r2SCAN+D3(BJ) gives a sheet of TaWMoS6 in Cm (2 layers) a cleaving energy of 0.50 J/m2.
PBE+D3(BJ) predicts that a two-dimensional structure of rhombohedral TaAsCl in R3m, No. 160 (2 ML) has a cleaving energy of 0.55 J/m2.